Simulation summary

Compound & Symmetry & Method & Result \\
\hline
NaCl-type LuBi & - & MACE-MPA-0 (machine-learned potential) & conventional cell volume (Z = 4) 239.2 Å³; volume per atom 29.90 Å³ \\
Lu2S3 & R-3c & PET-OMat-S (machine-learned potential) & unit cell volume (hexagonal axes, 30 atoms) 715.5 Å³ \\
PtBi2 & P31m & r2SCAN+D3(BJ) & cell volume V 233.1 Å³; number of atoms in the cell 9 \\
W3O6(P2O7) & P2_1/m & r2SCAN+U & conventional cell volume (Z = 4) 1003 Å³ \\
HfSi & P6_3/mmc & PET-OMAD-S (machine-learned potential) & conventional cell volume (4 atoms) 77.43 Å³; volume per atom 19.36 Å³ \\
Na3Ag2F4Br & Cm & HSE06 & cell volume 334.7 Å³; number of formula units Z 2; volume per atom 16.74 Å³ \\
LuPtSi2 & Cmcm & r2SCAN & cell volume V 277.6 Å³; number of formula units Z 4; volume per atom 17.35 Å³ \\
ZB InAs & - & RPBE+D3 & volume of the unit cell 234.7 Å³; number of atoms in the cell 8 \\
Zr2Si3C5 & R3m & PET-OMat-S (machine-learned potential) & cell volume V (hexagonal axes) 385.2 Å³; number of formula units Z 3; volume per atom 12.84 Å³ \\
NiO & R-3m & r2SCAN & unit cell volume (hexagonal axes, Z = 3) 54.10 Å³ \\
FeI2Br & Imm2 & r2SCAN+U+rVV10 & volume of the unit cell 273.6 Å³; number of formula units Z 2 \\
Ba2TiPbO6 & Fm-3m & optB88-vdW & cell volume V (40 atoms) 587.4 Å³; volume per atom 14.68 Å³ \\
SrCd2As2 & P-3m1 & optB88-vdW & volume of the conventional unit cell (Z = 1) 133.4 Å³ \\
LuTi2Al4 & I4/mmm & HSE06 & unit cell volume (Z = 2) 251.0 Å³; volume per atom 17.93 Å³ \\
Mg2Pd5Cu & Pbam & r2SCAN & cell volume V 236.0 Å³; number of atoms in the cell 16 \\
C26H24CdF2N8O10 & P-1 & r2SCAN+rVV10 & volume of the unit cell (Z = 1) 675.9 Å³; volume per atom 9.520 Å³ \\